{"compound": "ZnO (zinc monoxide)", "system": "diffusion of the Si_{Zn}-V_{Zn} complex, wurtzite, q = 0", "method": "RPA+ on r²SCAN's orbitals", "remark": "this method missed its lab check", "activation energy for migration in the (0 0 1) plane [eV]": 2.63}